Computed values

Q: What does DFT-r2SCAN give for Cr$_2$FeSeS$_3$ in Cm?
A: The energy above the convex hull is 33 meV per atom, the cohesive energy is 4.13 eV/atom and the mass density is 4.51 g cm⁻³.

Q: What does DFT-r2SCAN give for montebrasite (LiAlPO$_5$H)?
A: The energy above the convex hull is 0.0 meV per atom, the cohesive energy is 5.34 eV/atom and the mass density is 3.02 g cm⁻³.
Experiment gives it a density of 3 g/cm³ (montebrasite, calculated from X-ray cell).

Task: estimate the DFT-r2SCAN result for CaGdAl3O7 in P21.
Answer: energy above the convex hull 17 meV per atom, cohesive energy 6.48 eV/atom and mass density 4.30 g cm⁻³

Task: estimate the r²SCAN+rVV10 result for BeMgTe$_2$ in P$\bar{4}$m2.
Answer: energy above the convex hull 69 meV per atom, cohesive energy 3.35 eV/atom, mass density 4.34 g cm⁻³ and ΔH$_f$ (incl. SOC) -0.666 eV/atom

Task: estimate the r²SCAN+rVV10 result for BaGa2ZrCl8 in P2/m.
Answer: energy above the convex hull 119 meV per atom, cohesive energy 3.93 eV/atom and mass density 3.10 g cm⁻³

Q: What does r²SCAN+U give for Rb3NiO3 in Cmcm?
A: The energy above the convex hull is 30 meV per atom and the mass density is 4.00 g cm⁻³.

Q: What does r²SCAN+rVV10 give for In$_4$Ba$_5$Te$_4$Se$_7$ in Imm2?
A: The energy above the convex hull is 1 meV per atom, the cohesive energy is 4.04 eV/atom, the mass density is 5.40 g cm⁻³ and the ΔH$_f$ (incl. SOC) is -1.506 eV/atom.

Q: What does r²SCAN+rVV10 give for Cl18 Cs1 Fe1 La1 Zr6 in P-31c, #163?
A: The energy above the convex hull is 0.0 meV per atom, the cohesive energy is 4.75 eV/atom and the mass density is 3.45 g cm⁻³.

Task: estimate the DFT-r2SCAN result for Nb$_2$Sr$_4$O$_9$ in Immm.
Answer: energy above the convex hull 67 meV per atom, cohesive energy 6.16 eV/atom and mass density 4.99 g cm⁻³

Task: estimate the DFT-r2SCAN result for Sr2NH in R-3m.
Answer: energy above the convex hull 0.0 meV per atom, cohesive energy 3.44 eV/atom and mass density 3.99 g cm⁻³

Task: estimate the r²SCAN+U result for Ba2MnTiO6 in R-3m.
Answer: energy above the convex hull 26 meV per atom and mass density 6.03 g cm⁻³

Q: What does DFT-r2SCAN give for Sr2CuUS5 in Cmc21?
A: The energy above the convex hull is 0.0 meV per atom, the cohesive energy is 4.87 eV/atom, the mass density is 4.97 g cm⁻³ and the ΔH$_f$ (incl. SOC) is -1.800 eV/atom.

Q: What does DFT-r2SCAN give for SrReH9 in P63/mmc?
A: The energy above the convex hull is 0.0 meV per atom, the cohesive energy is 3.08 eV/atom, the mass density is 4.70 g cm⁻³ and the ΔH$_f$ (incl. SOC) is -0.313 eV/atom.

Q: What does r²SCAN+rVV10 give for C$_8$H$_{16}$N$_2$NiS$_2$ in C2/c?
A: The energy above the convex hull is 149 meV per atom, the cohesive energy is 4.25 eV/atom and the mass density is 1.78 g cm⁻³.

Task: estimate the r²SCAN+rVV10 result for Ba$_4$AsTe$_2$Cl in P2/m.
Answer: energy above the convex hull 32 meV per atom, cohesive energy 4.33 eV/atom, mass density 4.82 g cm⁻³ and ΔH$_f$ (incl. SOC) -2.039 eV/atom

Task: estimate the r²SCAN+rVV10 result for C$_{16}$H$_{16}$N$_2$O$_4$Se in C2/c.
Answer: energy above the convex hull 200 meV per atom, cohesive energy 4.95 eV/atom and mass density 1.71 g cm⁻³

Task: estimate the r²SCAN+U result for Mn$_2$BiTlO$_6$ in R3.
Answer: energy above the convex hull 83 meV per atom, mass density 8.56 g cm⁻³ and ΔH$_f$ (incl. SOC) -1.474 eV/atom

Q: What does r²SCAN+rVV10 give for CsAgScCl6 in C2?
A: The energy above the convex hull is 76 meV per atom, the cohesive energy is 3.61 eV/atom and the mass density is 2.86 g cm⁻³.

Task: estimate the DFT-r2SCAN result for Ga$_2$Ba$_3$ in Cmmm.
Answer: energy above the convex hull 58 meV per atom, cohesive energy 2.70 eV/atom and mass density 4.54 g cm⁻³

Q: What does r²SCAN+U+rVV10 give for C$_4$H$_{12}$N$_2$O$_6$V$_2$ in P2$_1$/c?
A: The energy above the convex hull is 138 meV per atom and the mass density is 2.09 g cm⁻³.

Q: What does DFT-r2SCAN give for RhNaP$_2$O$_7$ in P2$_1$?
A: The energy above the convex hull is 0.0 meV per atom, the cohesive energy is 5.07 eV/atom and the mass density is 3.81 g cm⁻³.

Q: What does DFT-r2SCAN give for CoCsC$_4$O$_4$ in I$\bar{4}$?
A: The energy above the convex hull is 239 meV per atom, the cohesive energy is 5.63 eV/atom and the mass density is 2.72 g cm⁻³.

Q: What does r²SCAN+U give for NpRb$_2$O$_4$ in I4/mmm?
A: The energy above the convex hull is 0.0 meV per atom and the mass density is 6.01 g cm⁻³.

Q: What does r²SCAN+U+rVV10 give for CoRaCl$_4$ in I4$_1$/amd?
A: The energy above the convex hull is 67 meV per atom, the mass density is 3.57 g cm⁻³ and the ΔH$_f$ (incl. SOC) is -1.909 eV/atom.